Calculated properties

compound	symmetry	case	method	remark	result
hexagonal boron nitride	-	boron–hydrogen complex (B_{N}–H_{i})	HSE	shallow levels aren't counted	highest stable charge 1 e; lowest stable charge -1 e
4H-silicon carbide	P6_3mc	carbon–vacancy complex (C_{Si}–V_{Si})	HSE	C_Si–v_Si(+1) can rearrange into a lower defect; C_Si–v_Si can rearrange into a lower defect; shallow levels aren't counted	highest stable charge 1 e
α-aluminum oxide	R-3c	chlorine–gallium complex (Cl_{O}–Ga_{Al})	HSE	shallow levels aren't counted	highest stable charge 2 e; lowest stable charge -1 e
wurtzite aluminum nitride	P6_3mc	beryllium–lithium complex (Be_{Al}–Li_{Al})	HSE	shallow levels aren't counted	highest stable charge 1 e; lowest stable charge -3 e
hexagonal La2O3	P-3m1	Zr on La's site next to a vacancy of La	HSE	the host may rearrange around Zr_La–v_La(+1); shallow levels aren't counted	highest stable charge 1 e
cubic gallium arsenide	-	gallium–magnesium complex (Ga_{As}–Mg_{Ga})	HSE	shallow levels aren't counted	highest stable charge 3 e; lowest stable charge -2 e